Computed values

r²SCAN+U predicts that Li3FePtO5 (space group C2/m) has a formation enthalpy of -1.67 eV atom⁻¹.
r²SCAN+U+rVV10 predicts that K2MnPdBr6 (space group P21/c) has a formation enthalpy of -1.27 eV atom⁻¹.
r²SCAN+rVV10 predicts that BaLa2MnSe5 (space group I4/mcm) has a formation enthalpy of -2.06 eV atom⁻¹.
r2SCAN meta-GGA predicts that LaIrGa (space group P4/nmm) has a formation enthalpy of -0.80 eV atom⁻¹.
PET-OMAD-S (machine-learned potential) gives NaInSe2 (space group R-3m) a formation enthalpy of -0.80 eV atom⁻¹.
DFT (PBEsol) gives MgIn2 (space group I4/mmm) a formation enthalpy of -0.07 eV atom⁻¹.
DFT (PBEsol) predicts that KVMoO6 (space group P21) has a formation enthalpy of -2.21 eV atom⁻¹.
r²SCAN+rVV10 predicts that Ta2ReSeS5 (space group Cm) has a formation enthalpy of -1.04 eV atom⁻¹.
r2SCAN meta-GGA gives ordered Zr0.5Ti0.5N (space group P-6m2) a formation enthalpy of -1.80 eV atom⁻¹.
r2SCAN meta-GGA gives Tl3(BH4)Br2 (space group P3m1) a formation enthalpy of -0.43 eV atom⁻¹.
RPBE gives ZnCS3 (space group R-3c) a formation enthalpy of 0.01 eV atom⁻¹.
r2SCAN meta-GGA gives BaGaSn (space group P63/mmc) a formation enthalpy of -0.67 eV atom⁻¹.
DFT (PBE) predicts that CaScSiH (space group P-6m2) has a formation enthalpy of -0.43 eV atom⁻¹.
r2SCAN meta-GGA gives defect chalcopyrite HgAl2S4 a formation enthalpy of -0.99 eV atom⁻¹.
r2SCAN meta-GGA gives CaLuAgTe3 (space group R3m) a formation enthalpy of -1.28 eV atom⁻¹.
r²SCAN+SOC predicts that TaTiC2 (space group P-6m2) has a formation enthalpy of -0.76 eV atom⁻¹.
r²SCAN+U gives Na3FeF6 (space group R-3) a formation enthalpy of -2.89 eV atom⁻¹.
r²SCAN+rVV10 gives CaSb2O4 (space group C2/m) a formation enthalpy of -2.06 eV atom⁻¹.
r²SCAN+rVV10 gives CsHf3ZrN5 (space group P63mc) a formation enthalpy of -1.74 eV atom⁻¹.
DFT (PBE) predicts that Cs3Fe4O7(OH)·H2O (space group P1) has a formation enthalpy of -1.38 eV atom⁻¹.
SevenNet-l3i5 (machine-learned potential) gives ordered Si0.5Ge0.5 (space group Pmm2) a formation enthalpy of 0.01 eV atom⁻¹.
r2SCAN meta-GGA predicts that Li2Mn2Hg13O3 (space group P-1) has a formation enthalpy of -0.66 eV atom⁻¹.
r2SCAN meta-GGA gives La2AlGe2 (space group Cmcm) a formation enthalpy of -0.81 eV atom⁻¹.
DFT (PBEsol) predicts that Na8TiSn3O12 (space group C2) has a formation enthalpy of -1.94 eV atom⁻¹.